First-principles data

With r²SCAN, we obtain for Cu$_5$AgAl$_6$ [P2/m] an occupation n_3d per Cu atom of 9.7, a mean energy of the filled copper 3d states measured from the Fermi level of -4.29 eV, an occupation n_4d per Ag atom of 9.7, a mean energy of the filled silver 4d states measured from the Fermi level of -6.89 eV, an occupation n_3p per Al atom of 2.6 and a mean energy of the filled aluminum 3p states measured from the Fermi level of -4.72 eV. With r²SCAN, we obtain for HfNiAl$_2$ [P4/mmm] a perceptual lightness L* of 77, an a* of 0.00, a yellowness (b*) of 5 and a chroma C* of 5. With r²SCAN+rVV10, we obtain for Gd$_2$Ti$_2$O$_5$Te$_2$ [I4/mmm] a density of states at the Fermi level of 0.16 per eV per atom. With r²SCAN+U and HSE06, we obtain for Fe$_4$O(PO$_4$)$_2$ [P2$_1$/c] a band center of the strongest IR absorption of 1108 cm-1, an integrated IR intensity (strongest peak) of 1036 km/mol, a sum of infrared (IR) band intensities of 9978 km/mol and an ω$_{LO}$,max of 1171 cm-1. Calculations on Mg$_2$ScTaO$_6$ [R3] with r²SCAN yield a size of the Ta NMR quadrupolar coupling C$_Q$ of 647 MHz and a highest NQR transition frequency for Ta of 139 MHz. Calculations on a sheet of HfTi$_2$Te$_6$ [P$\bar{3}$1m] (2 layers thick) with rVV10 yield a calculated VBM–CBM gap of 0.0 eV. With r²SCAN, we obtain for the (11-22) surface of Ti5Ga4 [P63/mcm] a γ$_{surf}$ of 1.7 J m-2. With PBEsol, we obtain for CuNi3Au3In3 [P3m1] a DOS within ~0.2 eV of E$_F$ of 0.462 states/eV per atom.